Computed values

When 1T-TiS₂ (#164) is calculated with r2SCAN+D3(BJ), the lowest optical phonon at the zone centre (negative if imaginary) is 138.1 cm⁻¹.

We ran r2SCAN meta-GGA on LiCmOSe (#129) and found that its electrons per atom (filled shells, Cm 6d) is 1.4, its band centre from the valence band top (filled shells, Cm 6d) is -3.01 eV, its electrons per atom (filled shells, Cm 5f) is 7.1, its band centre from the valence band top (filled shells, Cm 5f) is -1.38 eV, its electrons per atom (filled shells, O 2p) is 4.8 and its band centre from the valence band top (filled shells, O 2p) is -2.93 eV.

When AgZnAlSe₃ (#9) is calculated with PET-OMAD-S (machine-learned potential), the bulk modulus is 59 GPa.

We ran HSE06 hybrid DFT on TlMnAuCl6 (C2) and found that its sizes of the largest moments within atomic spheres (Mn) is 4.39 μB.

When ordered W₁.₅Mo₀.₅Ru (#123) is calculated with TM, the energy of formation is 0.2 eV/atom.

We ran r2SCAN meta-GGA on TlBa₂NbO₆ (#87) and found that its electron mass (in the ab plane) is 0.34 m_e and its electron mass (along c) is 0.36 m_e.

When Pa2NiBi4 (P-4m2) is calculated with r2SCAN+rVV10, the plasma frequency is 2.50 eV, the rms Fermi velocity is 2.44 ×10⁵ m/s, the resistivity times mean free path is 27.6 ×10⁻¹⁶ Ω m², the lowest plasma frequency is 0.91 eV, the highest plasma frequency is 2.99 eV and the resistivity times mean free path along best axis is 19.9 ×10⁻¹⁶ Ω m².

We ran r2SCAN meta-GGA on Hf₄InAlC₂ (#187) and found that its interband ε2 (0.5 eV) is 19, its interband ε2 (0.75 eV) is 21, its interband ε2 (1 eV) is 21, its interband ε2 (1.25 eV) is 17, its interband ε2 (1.5 eV) is 18 and its interband ε2 (2 eV) is 18.

When KPb₂UCl₈ (#10) is calculated with r2SCAN+U, the electron mass (along b) is 0.39 m_e, the electron mass (at 15° from c) is 1.3 m_e and the electron mass (at 15° from the normal to the bc plane) is 5.8 m_e.

We ran HSE06 hybrid DFT on a (010) slab of Be₂ZnTe₃ (#9) (18.3 Å thick film) and found that its mean distance to the nearest neighbour is 2.453 Å, its distance between the film's outermost nuclei is 16.70 Å and its shortest distance between two atoms is 2.358 Å.

We ran r2SCAN meta-GGA on La₂MgO₄ (#55) (remark: without LO-TO splitting) and found that its top optical phonon is 602 cm-1.

When Mg₂RuCd (#44) is calculated with PBEsol+SOC, the density of states within about 0.2 eV of the Fermi level is 0.548 states/eV per atom and the mean Fermi velocity is 4.031 10⁵ m/s.

We ran r2SCAN+rVV10 on Ba₂GaSbS₅ (#62) and found that its isochoric specific heat at 298 K is 0.333 J/(g K).

When SrAl₂Cl₈ (#142) is calculated with r2SCAN+rVV10, the hole mass (in the ab plane) is 18 m_e and the hole mass (along c) is 18 m_e.

We ran r2SCAN+rVV10 on CH₅ClN₆ (#14) and found that its energy above hull is 292 meV/atom, its cohesive energy is 3.90 eV/atom and its density is 1.71 g/cm³.

We ran HSE06 hybrid DFT on Rb₂TlKH₄ (#65) and found that its lowest optical phonon at the zone centre (negative if imaginary) is -221.5 cm⁻¹.

When SrCuSbOSe₂ (#11) is calculated with r2SCAN meta-GGA, the energy of formation is -1.3 eV/atom.

We ran r2SCAN + spin-orbit coupling on Ag₂HfCl₆ (#162) and found that its valence spin splitting is 0.00 meV, its valence spin splitting coefficient α is 0.00 eV Å, its conduction spin splitting is 0.00 meV and its conduction spin splitting coefficient α is 0.00 eV Å.

When a (001) slab of K₂H₇P₃O₉ (#2) (outermost layer KO₂, subsurface K, from the bulk band edges) is calculated with HSE06 hybrid DFT, the surface electron affinity is -0.2 eV.

When Sc₂ZrGa₆ (#191) is calculated with r2SCAN meta-GGA, the resistivity times mean free path along worst axis is 25.0 ×10⁻¹⁶ Ω m².

We ran r2SCAN+U on SrMo2O2(P2O7)2 (P21/c) and found that its energy of formation is -2.5 eV/atom.

When RbCu₄S₃ (#123) is calculated with r2SCAN meta-GGA, the quadrupole coupling size (Cu) is 22.3 MHz and the highest NQR line (Cu) is 11.2 MHz.

We ran r2SCAN meta-GGA on Th₃PS₂ (#71) and found that its net moment is 0.0 μB/atom.

We ran optB86b-vdW on In₄GaAsSb₄ (#160) and found that its density of states within about 0.2 eV of the Fermi level is 0.054 states/eV per atom.

When YCu12 (I4/mmm) is calculated with r2SCAN meta-GGA, the plasma frequency is 5.07 eV, the rms Fermi velocity is 5.96 ×10⁵ m/s, the resistivity times mean free path is 12.5 ×10⁻¹⁶ Ω m², the lowest plasma frequency is 4.15 eV, the highest plasma frequency is 5.47 eV and the resistivity times mean free path along best axis is 11.2 ×10⁻¹⁶ Ω m².

We ran r2SCAN meta-GGA on Ba₂Ca₂Cu₃HgO₈ (#123) (temperature: 300 K) and found that its median speed (heat carriers along the worst direction) is 1.4 km/s and its median lifetime (heat carriers along the worst direction) is 34 ps.

When Ta₃NbMoS₁₀ (#160) is calculated with r2SCAN+rVV10, the mean Bader charge (Ta) is 1.85 e, the mean Bader charge (Nb) is 1.72 e, the mean Bader charge (Mo) is 1.36 e and the mean Bader charge (S) is -0.86 e.

When MgNiGa₂ (#63) is calculated with r2SCAN meta-GGA, the nearest neighbours (Ni–Ga) is 2.44 Å and the nearest neighbours (Mg–Ni) is 2.59 Å.

When Zr₆Pd₇Al₁₆ (#225) is calculated with r2SCAN meta-GGA, the colour CIELAB (L*) is 79, the colour CIELAB (a*) is -1, the colour CIELAB (b*) is 1 and the colour CIELAB (C*) is 1.

We ran r2SCAN+rVV10 on a (100) slab of La₆P₂Te₃S (#12) (outermost layer La, subsurface PTe, La, La and TeS) and found that its surface energy is 0.8 J/m2.

We ran r2SCAN, for the best-conducting or the mean polarisation on Ag8BrCl (P4/nmm) and found that its energy of the lowest plasmon for the best-conducting or the mean polarisation is 2.89 eV.

We ran r2SCAN meta-GGA on Lu₂Si₂O₇ (#14) and found that its electron Frohlich coupling is 2.11, its electron polaron binding is 148 meV, its electron polaron mass is 0.71 m_e and its mean longitudinal polar phonon is 68 meV.